[HSE06] manganese chromium oxide MnCrO3 (#2): size of the largest magnetic moment inside any manganese atomic sphere = 3.29 μ_B, size of the largest magnetic moment inside any chromium atomic sphere = 2.41 μ_B
[HSE06] thallium silver fluoride Tl2AgF8 (#12): size of the largest magnetic moment inside any silver atomic sphere = 0.62 μ_B
[HSE06] C11H8Cl2CuN2O (#2): size of the largest magnetic moment inside any copper atomic sphere = 0.69 μ_B
[HSE06] lammerite (Cu3As2O8) (#14): size of the largest magnetic moment inside any copper atomic sphere = 0.77 μ_B